First-principles data

1. Ca2IrRhZn4 (space group Amm2): PET-OMat-S (machine-learned potential) unit-cell volume 309.5 Å³, number of atoms in the cell 16
2. CdPoAt (space group C2/m): r2SCAN+rVV10 unit cell volume (Z = 4) 478.4 Å³
3. HfTiTe2 (space group #189): r²SCAN unit cell volume 270.2 Å³, number of formula units Z 3
4. K3InF6 (space group #87): PET-MAD-S 1.6+D3(BJ) (machine-learned potential) cell volume V (20 atoms) 349.0 Å³
5. Ta2HfC3 (space group #71): r²SCAN unit cell volume (12 atoms) 138.1 Å³
6. HfCr4Ga3 (space group #123): r²SCAN cell volume V 119.7 Å³, number of atoms in the cell 8
7. ScAuS2 (space group #156): r²SCAN volume of the conventional unit cell 82.75 Å³, number of formula units Z 1
8. NbMoN (space group #156): PET-OMat-S (machine-learned potential) unit cell volume 39.79 Å³, number of atoms in the cell 3
9. NbI5 (space group #2): B3LYP (remark: it relaxed far from the starting structure) unit-cell volume 1776 Å³, number of formula units Z 2, volume per atom 148.0 Å³
10. B11 TiAu (space group P4/nmm): GGA-PBEsol unit-cell volume (4 atoms) 65.71 Å³
11. HgSn4Se5 (space group #166): GGA-PBEsol unit cell volume (hexagonal axes) 768.6 Å³, number of formula units Z 3, volume per atom 25.62 Å³
12. Ti2SnC MAX phase (space group P63/mmc): r²SCAN conventional cell volume (Z = 2) 119.0 Å³
13. Zr3NiGa2Al3 (space group #189): GGA-PBEsol cell volume V 149.9 Å³, number of formula units Z 1
14. CdMnO2 (space group #166): MACE-MPA-0 (machine-learned potential) (remark: not the ground state) unit-cell volume (hexagonal axes) 151.7 Å³, number of atoms in the cell 12
15. In3PAs2 (space group #8): HSE unit cell volume 330.2 Å³, number of atoms in the cell 12, volume per atom 27.51 Å³
16. NiMgGa (space group Amm2): GGA-PBEsol unit cell volume (12 atoms) 193.4 Å³
17. Nb2WOs5 (space group #65): r²SCAN volume of the unit cell 245.4 Å³, number of atoms in the cell 16
18. delafossite CoPdO2 (space group R-3m): r2SCAN+U volume of the unit cell (hexagonal axes, 12 atoms) 123.1 Å³
19. KY2CuTe4 (space group #160): r2SCAN+rVV10 unit cell volume (hexagonal axes, 24 atoms) 760.6 Å³
20. YSnS2 (space group #166): r2SCAN+rVV10 cell volume V (hexagonal axes, Z = 3) 328.3 Å³, volume per atom 27.36 Å³
21. LiMgBO3 (space group #2): DFT-LDA conventional cell volume (Z = 2) 109.9 Å³
22. SrMg4Si3 (space group #123): r²SCAN unit cell volume (Z = 1) 176.0 Å³
23. Cr2Ru (space group Fd-3m): DFT-LDA volume of the conventional unit cell (Z = 8) 279.1 Å³
24. Li2ZrBr6 (space group #162): rev-vdW-DF2 unit-cell volume (9 atoms) 239.7 Å³
25. Fe2CoGe (space group #123): GGA-PBEsol conventional cell volume (Z = 1) 45.24 Å³, volume per atom 11.31 Å³
26. A-type La2O3: GGA-PBEsol unit cell volume (5 atoms) 80.03 Å³, volume per atom 16.01 Å³
27. ZrSi6C4Ge3 (space group R3m): MACE-MPA-0 (machine-learned potential) unit-cell volume (hexagonal axes) 624.3 Å³, number of formula units Z 3, volume per atom 14.86 Å³
28. BaZn3(NH2)3ClF4 (space group #1): HSE volume of the unit cell (Z = 1) 248.2 Å³, volume per atom 13.79 Å³
29. ZnIn2SnP4 (space group #121): r2SCAN+rVV10 unit-cell volume (16 atoms) 382.4 Å³
30. WN (space group P63mc): GGA-PBE conventional cell volume 47.52 Å³, number of atoms in the cell 4
31. YAu5 (space group P-62m): HSE unit cell volume 114.7 Å³, number of formula units Z 1
32. MgMo2O4 (space group #227): r2SCAN+U cell volume V 677.6 Å³, number of atoms in the cell 56